Simulation summary

CoIn$_2$ (I4/mcm) / DFT-PBEsol / bulk elastic modulus 53 GPa